Calculated properties

Ca7Tl3N2 in Cmmm was studied in r²SCAN, where its E above hull equals 7 meV per atom, its atomisation energy per atom equals 3.29 eV/atom, its density of states at the Fermi level equals 0.42 per eV per atom, its bare Sommerfeld coefficient equals 11.9 mJ/(mol K²), its ρ equals 5.21 g/cc and its E_form (SOC) equals -0.792 eV/atom.
Within r²SCAN, Ca4MgZnGa2 in R-3m is found to have an E above hull of 33 meV per atom, an atomisation energy per atom of 2.49 eV/atom, a density of states at the Fermi level of 0.44 per eV per atom, a bare Sommerfeld coefficient of 8.24 mJ/(mol K²) and a ρ of 3.17 g/cc.
AuCu6Ge in P-6m2 was studied in r²SCAN, where its E above hull equals 13 meV per atom, its atomisation energy per atom equals 3.84 eV/atom, its density of states at the Fermi level equals 0.30 per eV per atom, its bare Sommerfeld coefficient equals 5.68 mJ/(mol K²), its ρ equals 10.61 g/cc and its E_form (SOC) equals -0.015 eV/atom.
Experiment gives Pt2U (phase not stated) a Sommerfeld coefficient of 77.1 mJ/(mol K²) (polycrystal, specific heat). Within r²SCAN, Pt2U in Cmcm is found to have an E above hull of 45 meV per atom, an atomisation energy per atom of 6.53 eV/atom, a density of states at the Fermi level of 0.61 per eV per atom, a bare Sommerfeld coefficient of 4.29 mJ/(mol K²), a ρ of 17.67 g/cc and an E_form (SOC) of -0.916 eV/atom.
Within r²SCAN, GaZn2NiSr in P4/mmm is found to have an E above hull of 92 meV per atom, an atomisation energy per atom of 2.72 eV/atom, a density of states at the Fermi level of 0.59 per eV per atom, a bare Sommerfeld coefficient of 6.95 mJ/(mol K²) and a ρ of 5.80 g/cc.
Within r²SCAN, Ga2IrRuY in I-4m2 is found to have an E above hull of 59 meV per atom, an atomisation energy per atom of 5.29 eV/atom, a density of states at the Fermi level of 0.24 per eV per atom, a bare Sommerfeld coefficient of 2.85 mJ/(mol K²), a ρ of 9.72 g/cc and an E_form (SOC) of -0.638 eV/atom.
Within r²SCAN, Al2Y6N in Fm-3m is found to have an E above hull of 76 meV per atom, an atomisation energy per atom of 4.70 eV/atom, a density of states at the Fermi level of 0.84 per eV per atom, a bare Sommerfeld coefficient of 17.82 mJ/(mol K²) and a ρ of 4.50 g/cc.
Ga2Zn2SrBa in P-3m1 was studied in r²SCAN, where its E above hull equals 29 meV per atom, its atomisation energy per atom equals 2.47 eV/atom, its density of states at the Fermi level equals 0.48 per eV per atom, its bare Sommerfeld coefficient equals 6.72 mJ/(mol K²) and its ρ equals 5.12 g/cc.
Within r²SCAN, CuPdNb in I4mm is found to have an E above hull of 94 meV per atom, an atomisation energy per atom of 4.94 eV/atom, a density of states at the Fermi level of 0.75 per eV per atom, a bare Sommerfeld coefficient of 5.31 mJ/(mol K²) and a ρ of 9.90 g/cc.
Fe3NbTa2 in P4/mmm was studied in r²SCAN, where its E above hull equals 63 meV per atom, its atomisation energy per atom equals 6.07 eV/atom, its density of states at the Fermi level equals 0.67 per eV per atom, its bare Sommerfeld coefficient equals 9.54 mJ/(mol K²), its ρ equals 11.94 g/cc and its E_form (SOC) equals -0.021 eV/atom.
Nb2PuLiN4 in P2/m was studied in r²SCAN, where its E above hull equals 34 meV per atom, its atomisation energy per atom equals 5.91 eV/atom, its density of states at the Fermi level equals 0.38 per eV per atom, its bare Sommerfeld coefficient equals 7.28 mJ/(mol K²), its ρ equals 8.88 g/cc and its E_form (SOC) equals -1.316 eV/atom.
Within r²SCAN, Pd2Ni2Ti2ZrAs4 in Pm is found to have an E above hull of 20 meV per atom, an atomisation energy per atom of 4.80 eV/atom, a density of states at the Fermi level of 0.17 per eV per atom, a bare Sommerfeld coefficient of 4.3 mJ/(mol K²) and a ρ of 7.65 g/cc.
Within r²SCAN, Sc4GeSbSe2 in P2/m is found to have an E above hull of 36 meV per atom, an atomisation energy per atom of 4.90 eV/atom, a density of states at the Fermi level of 0.27 per eV per atom, a bare Sommerfeld coefficient of 5.04 mJ/(mol K²), a ρ of 5.03 g/cc and an E_form (SOC) of -1.446 eV/atom.
Ba6IrSb2 in P21/c was studied in r²SCAN+rVV10, where its E above hull equals 65 meV per atom, its atomisation energy per atom equals 3.73 eV/atom, its density of states at the Fermi level equals 0.20 per eV per atom, its bare Sommerfeld coefficient equals 4.14 mJ/(mol K²), its ρ equals 5.30 g/cc and its E_form (SOC) equals -0.764 eV/atom.
Within r²SCAN, W3Al8 in C2/m is found to have an E above hull of 0.0 meV per atom, an atomisation energy per atom of 4.99 eV/atom, a density of states at the Fermi level of 0.06 per eV per atom, a bare Sommerfeld coefficient of 1.6 mJ/(mol K²), a ρ of 7.77 g/cc and an E_form (SOC) of -0.181 eV/atom.
When Ti0.5V0.5 (alloy, bcc, Im-3m) is measured, the Sommerfeld coefficient is 10.5 mJ/(mol K²). Within r²SCAN, VTi in P4/nmm is found to have an E above hull of 44 meV per atom, an atomisation energy per atom of 4.65 eV/atom, a density of states at the Fermi level of 1.49 per eV per atom, a bare Sommerfeld coefficient of 7.04 mJ/(mol K²) and a ρ of 5.18 g/cc.